compound  space group  case  method  elastic Debye temperature θ_D [K]
K2AgAuH6  I4/mmm  -  PET-MAD-S 1.6 (machine-learned potential)  278.1
V2IrRh5  Amm2  -  PET-OMAD-S (machine-learned potential)  474.8
CsTaOBrCl3  P1  -  GGA-PBEsol  138.7
Hf2Mn  I4/mmm  keeping the Ta2Mn lattice  GGA-PBEsol  277.0
Sr2Ni2Sn2N  C2/m  -  GGA-PBEsol  253.8
MgCd2SSe2  Imm2  -  GGA-PBEsol  209.3
Au2Te2Se  C2/m  -  GGA-PBEsol  190.9
CsFeF6  R-3m  -  HISS  155.3
ZrSe  Cmcm  -  r2SCAN meta-GGA  389.5
InAl2Sb3  I-4m2  -  r2SCAN meta-GGA  259.1